According to r²SCAN+rVV10, rhombohedral barium zirconium sulfide BaZr4S8 (R-3m) has an energy above the ground-state hull of 22 meV/atom, a cohesive energy per atom of 5.86 eV per atom, a D(EF) of 0.37 per eV per atom, a γ_band of 11.2 mJ/(mol K²) and a theoretical density of 3.64 g/cm3.